DFT results

Crystal, Theory, Remark, Result
W2C (111) on top of MoB (001), r²SCAN+rVV10, -, interfacial work of separation 4.35 J/m²; shortest nearest-neighbour distance across the interface 2.07 Å; contact potential difference Φ(film) − Φ(substrate) -0.22 eV
P-3m1 Pr2O2Se(01-11) on Cmc21 Rb2S3(100), r²SCAN+rVV10, -, interfacial work of separation 0.387 J/m²; shortest nearest-neighbour distance across the interface 2.80 Å; interface dipole 0.150 eV
Nb3Ge (100) on top of CaO (100), r²SCAN+rVV10, this method failed a lab check: work of separation, interfacial work of separation 1.38 J/m²
V8N (210) on top of V2AlC (0001), r²SCAN+rVV10, -, interfacial work of separation 5.11 J/m²; shortest nearest-neighbour distance across the interface 2.33 Å; contact potential difference Φ(film) − Φ(substrate) -0.71 eV
ZnF2 (110) on top of tetragonal GeO2 (100), r²SCAN+rVV10, -, interfacial work of separation 1.28 J/m²; shortest nearest-neighbour distance across the interface 1.83 Å; interface dipole -0.119 eV
CuPd (110) in contact with C (111) (diamond structure), r²SCAN+rVV10, this method failed its lab check, interfacial work of separation 1.93 J/m²; work of adhesion W_ad (at most 2γ_metal) 1.93 J/m²; equilibrium wetting angle θ_eq 90 deg
LaMg (100) on top of SrGa4 (112), r²SCAN+rVV10, -, interfacial work of separation 1.75 J/m²; shortest nearest-neighbour distance across the interface 2.98 Å; contact potential difference Φ(film) − Φ(substrate) -1.28 eV
NaYS2 (0001) on top of Bi2Se3 (0001), r²SCAN+rVV10, -, interfacial work of separation 0.32 J/m²; shortest nearest-neighbour distance across the interface 3.14 Å; interface dipole -1.00 eV
β-W (110) on top of cubic SrZrO3 (110), r²SCAN+rVV10, this method failed a lab check: work of separation, interfacial work of separation 1.94 J/m²
Bi2MgO6 (100) on top of cubic C (100), r²SCAN+rVV10, -, interfacial work of separation 3.09 J/m²; shortest nearest-neighbour distance across the interface 1.33 Å
Fm-3m Ir(100) on Cmcm HfGe2(010), r²SCAN+rVV10, -, interfacial work of separation 5.37 J/m²; shortest nearest-neighbour distance across the interface 2.68 Å; contact potential difference Φ(film) − Φ(substrate) 1.92 eV
Ru (0001) in contact with C-terminated WC (0001) (tungsten carbide structure), r²SCAN+rVV10, -, interfacial work of separation 6.41 J/m²; work of adhesion W_ad (at most 2γ_metal) 6.41 J/m²; equilibrium wetting angle θ_eq 13 deg; interfacial separation 1.48 Å
YZn (111) on top of LaPd3 (111), r²SCAN+rVV10, -, interfacial work of separation 2.56 J/m²; shortest nearest-neighbour distance across the interface 2.47 Å; contact potential difference Φ(film) − Φ(substrate) -0.00238 eV
Co2FeGa (100) on top of Ba3MgNb2O9 (01-11), r²SCAN+rVV10, this method failed a lab check: work of separation, interfacial work of separation 3.14 J/m²
hexagonal Co (0001) on top of Bi2Te3 (0001), r²SCAN+rVV10, this method failed a lab check: work of separation, interfacial work of separation 1.25 J/m²
"P6/mmm SrPd5(10-10) on P4mm BaTiO3(100), fit 2", r²SCAN+rVV10, this method failed a lab check: work of separation, interfacial work of separation 1.55 J/m²
Sn (100) on top of Sb2Te (0001), r²SCAN+rVV10, -, interfacial work of separation 0.503 J/m²; shortest nearest-neighbour distance across the interface 3.12 Å; contact potential difference Φ(film) − Φ(substrate) -0.130 eV
P63mc GaN(11-20) on I4/mmm Ba4Sb2O(001), r²SCAN+rVV10, -, interfacial work of separation 0.93 J/m²; shortest nearest-neighbour distance across the interface 2.74 Å; interface dipole 0.83 eV
Y5Ge3 (0001) on top of PtGe (101), r²SCAN+rVV10, -, interfacial work of separation 3.23 J/m²; shortest nearest-neighbour distance across the interface 2.51 Å; contact potential difference Φ(film) − Φ(substrate) -2.63 eV
P63/mmc Ti(10-10) on P4/nmm LaOCl(001), r²SCAN+rVV10, this method failed a lab check: work of separation, interfacial work of separation 0.899 J/m²
"Fm-3m Pd(100) on Fm-3m Cu(110), fit 3", r²SCAN+rVV10, -, interfacial work of separation 3.64 J/m²; shortest nearest-neighbour distance across the interface 2.39 Å; contact potential difference Φ(film) − Φ(substrate) 0.645 eV
"Al (111) on top of Zr3Al3C5 (0001), fit 2", r²SCAN+rVV10, -, interfacial work of separation 2.12 J/m²; shortest nearest-neighbour distance across the interface 2.68 Å; contact potential difference Φ(film) − Φ(substrate) 1.41 eV
HfN (100) on top of Sr3Ti2O7 (001), r²SCAN+rVV10, this method failed a lab check: work of separation, interfacial work of separation 1.35 J/m²
Au (001) in contact with B2O3 (01−11) (trigonal boria structure), r²SCAN+rVV10, this method failed a lab check: a work of adhesion's change between two substrates, interfacial work of separation 0.350 J/m²; work of adhesion W_ad (at most 2γ_metal) 0.349 J/m²; equilibrium wetting angle θ_eq 139 deg
PdCoO2 (01-12) on top of Mg3NF3 (100), r²SCAN+rVV10, this method failed a lab check: work of separation, interfacial work of separation 1.64 J/m²
Pd (111) in contact with IrSi (011) (MnP structure), r²SCAN+rVV10, this method failed its lab check, interfacial work of separation 3.65 J/m²; work of adhesion W_ad (at most 2γ_metal) 3.65 J/m²; equilibrium wetting angle θ_eq 22 deg
Bi12SiO20 (110) on top of AlGaAs2 (112) [zincblende (110)], r²SCAN+rVV10, -, interfacial work of separation 0.682 J/m²; shortest nearest-neighbour distance across the interface 1.78 Å; interface dipole -1.39 eV
BaTiF6 (01-12) on top of Sr2NI (10-14), r²SCAN+rVV10, -, interfacial work of separation 0.775 J/m²; shortest nearest-neighbour distance across the interface 1.79 Å; interface dipole 0.556 eV
Sb(0001) on W2C(111) (ζ-Fe2N structure), r²SCAN+rVV10, -, interfacial work of separation 1.88 J/m²; equilibrium wetting angle θ_eq 0 deg; interfacial separation 1.54 Å
Hf3Ge2 (100) on top of Ca4As2O (001), r²SCAN+rVV10, this method failed a lab check: work of separation, interfacial work of separation 1.38 J/m²
Ag3PS4 (010) on top of BaSnF6 (11-20), r²SCAN+rVV10, -, interfacial work of separation 0.231 J/m²; shortest nearest-neighbour distance across the interface 2.68 Å; interface dipole -0.121 eV
Sr2Nb2O7 (010) on top of PdSe2 (001), r²SCAN+rVV10, -, interfacial work of separation 0.373 J/m²; shortest nearest-neighbour distance across the interface 2.99 Å; interface dipole 0.116 eV